crystal, symmetry, functional, result
Pt5Ba8, R-3m, r2SCAN, unit-cell volume (hexagonal axes) 1595 Å³; number of atoms in the cell 39
ordered Hf0.5Zr0.5SeTe, P3m1, optB88-vdW, unit cell volume 173.7 Å³; number of atoms in the cell 6
ZnCuS4, P21/c, PET-OMat-S (machine-learned potential), cell volume 206.0 Å³; number of formula units Z 2; volume per atom 17.17 Å³
RuFe, R-3m, r2SCAN, volume of the conventional unit cell (hexagonal axes) 77.82 Å³; number of atoms in the cell 6